Simulation summary

monoclinic SiSeS (C2/m, #12) was studied in r2SCAN+rVV10, where its cell volume V (Z = 4) equals 315.1 Å³ and its volume per atom equals 26.26 Å³.
Within DFT-PBEsol, PbZn3Se4 (R3m) is found to have a volume of the unit cell (hexagonal axes) of 612.0 Å³ and a number of formula units Z of 3.
monoclinic Ta$_{5}$Cu (C2/m, #12) was studied in DFT-PBEsol, where its unit cell volume equals 201.3 Å³ and its number of atoms in the cell equals 12.
Within DFT (LDA), monoclinic Sc$_{2}$AlGaN$_{4}$ (C2/m, #12) is found to have a cell volume V of 156.8 Å³ and a number of formula units Z of 2.
Within DFT-r2SCAN, cubic Nd$_{6}$Cu$_{16}$Al$_{7}$ (Fm$\bar{3}$m, #225) is found to have a unit cell volume (Z = 4) of 1951 Å³ and a volume per atom of 16.82 Å³.
Within PBEsol0, monoclinic AgBS$_{2}$ (C2/c, #15) is found to have a unit cell volume (16 atoms) of 311.7 Å³.
cubic Pt$_{2}$Si (Fm$\bar{3}$m, #225) was studied in r2SCAN+rVV10, where its volume of the conventional unit cell equals 183.1 Å³ and its number of atoms in the cell equals 12.
trigonal InGa$_{5}$P$_{4}$As$_{2}$ (P3m1, #156) was studied in MS0, where its volume of the conventional unit cell (Z = 1) equals 266.6 Å³.
zinc-blende MgSe was studied in DFT-PBEsol, where its unit cell volume equals 209.3 Å³, its number of formula units Z equals 4 and its volume per atom equals 26.16 Å³.
Within DFT-PBEsol, rhombohedral Pt$_{2}$AgB (R3m, #160) is found to have a volume of the unit cell (hexagonal axes) of 167.6 Å³ and a number of atoms in the cell of 12.
cubic ScAgLi$_{2}$ (Fm$\bar{3}$m, #225) was studied in SevenNet-l3i5 (machine-learned potential), where its unit cell volume equals 282.1 Å³ and its number of formula units Z equals 4.
Within r2SCAN+rVV10, trigonal Hg$_{5}$Te$_{4}$S (P3m1, #156) is found to have a unit cell volume of 657.6 Å³, a number of atoms in the cell of 20 and a volume per atom of 32.88 Å³.
Within r2SCAN+D4, LuTe2 (P-3m1) is found to have a unit cell volume of 99.75 Å³ and a number of formula units Z of 1.
MgSe2 (I4/mmm) was studied in DFT (LDA), where its unit cell volume equals 123.6 Å³ and its number of formula units Z equals 2.
tetragonal PdNi$_{3}$Ge$_{2}$ (P4mm, #99) was studied in DFT (LDA), where its unit-cell volume (Z = 1) equals 74.59 Å³ and its volume per atom equals 12.43 Å³.
orthorhombic BaSi (Cmcm, #63) was studied in PET-MAD-S 1.6 (machine-learned potential), where its unit-cell volume equals 251.4 Å³, its number of atoms in the cell equals 8 and its volume per atom equals 31.43 Å³.